DFT results

compound & symmetry & case & observed & theory & result \\
\hline
CuIr$_{2}$O$_{6}$ & No. 136 & (001) surface plane, terminated by half a plane of CuO$_{2}$, with IrO$_{2}$ beneath & - & r2SCAN meta-GGA & surface energy 1.70 J m-2 \\
As$_{2}$Te$_{3}$ & No. 185 & - & As2Te3 (C2/m): formation enthalpy -37.656 kJ/mol (298.15 K) & r2SCAN+rVV10 & formation energy per atom 0.04 eV per atom \\